First-principles data

C25H24AgN8O3P [No. 1] by r²SCAN+rVV10 -> bulk modulus 12 GPa
antifluorite Mg2Sn [Fm-3m] by revPBE -> bulk modulus 39 GPa; vs measured: bulk modulus 41.66 GPa (298 K, adiabatic)
LaRhTe (lanthanum rhodium telluride) [No. 156] by r²SCAN -> bulk modulus 94 GPa
WP5O15 [No. 11] by r²SCAN+U+rVV10 -> bulk modulus 37 GPa
Al3Ga2PAs4 [No. 44] by GFN1-xTB (tight binding) -> bulk modulus 64 GPa
intermetallic Tm3Cu4Sn4 [No. 12] by r²SCAN -> bulk modulus 94 GPa
BiGeTe3 [No. 160] by r²SCAN+rVV10 -> bulk modulus 34 GPa
Y4SbAsTe2 [No. 10] by r²SCAN+rVV10 -> bulk modulus 70 GPa
LaIn2Al [P4/mmm] by PET-OMAD-S (machine-learned potential) -> bulk modulus 66 GPa
Sc4GeSe3 [No. 139] by r²SCAN -> bulk modulus 85 GPa
CsRbAg2Cd2Se4 [No. 115], (1+1) SL by MACE-MPA-0+D3(BJ) (machine-learned potential) -> bulk modulus 26 GPa
KNa2P (potassium sodium phosphide) [No. 59] by GGA-PBEsol -> bulk modulus 17 GPa
V2SiO4 [No. 74] by r²SCAN -> bulk modulus 188 GPa
EuCl3 (europium trichloride) [No. 11] by r²SCAN+rVV10 -> bulk modulus 38 GPa
Ca2MgRhO6 (calcium magnesium rhodium oxide) [No. 14] by r²SCAN -> bulk modulus 145 GPa
MnNi5Te (manganese nickel telluride) [No. 123] by r²SCAN -> bulk modulus 139 GPa
Rb5AuO2Te [No. 123] by r²SCAN+rVV10 -> bulk modulus 24 GPa
intermetallic Sc4Ag4Al3In [No. 44] by PET-OMat-S (machine-learned potential) -> bulk modulus 78 GPa
Sr3NdMn2O8 (strontium neodymium manganese oxide) [No. 38] by r²SCAN -> bulk modulus 146 GPa
intermetallic LaScAu4 [No. 123] by r²SCAN -> bulk modulus 103 GPa
FeCoPd2 [Pmmm] by EAM (force field) -> bulk modulus 186 GPa
NiTeSe [No. 156] by r²SCAN+rVV10 -> bulk modulus 61 GPa
NiPtF6 (nickel platinum fluoride) [No. 148] by r²SCAN+U -> bulk modulus 49 GPa
Hg2Zn2Te3Se [No. 5] by r²SCAN+rVV10 -> bulk modulus 50 GPa
ScSiSe3 [No. 162], at the lattice parameters of ScSiTe3 by HSE06+D3 -> bulk modulus 8 GPa
Ca2ZnSb2 (calcium zinc antimonide) [No. 36] by r²SCAN+rVV10 -> bulk modulus 40 GPa
Bi2ZnO4 (bismuth zinc oxide) [No. 12] by r²SCAN+rVV10 -> bulk modulus 71 GPa
ZrTe2S [P21/m] by r²SCAN+rVV10 -> bulk modulus 26 GPa
Pd5AuP (palladium gold phosphide) [No. 123] by r²SCAN -> bulk modulus 173 GPa
ZnNiRuO4 [Imm2] by r²SCAN+U -> bulk modulus 183 GPa
AgBi2InS5 (silver bismuth indium sulfide) [No. 12] by r²SCAN -> bulk modulus 48 GPa
InSbBr6 [No. 5] by r²SCAN+rVV10 -> bulk modulus 14 GPa